crystal & space group & functional & magnetic moment [μB per formula unit] \\
\hline
Rb3BO3 & Cmcm & DFT (PBE) & 0.00 \\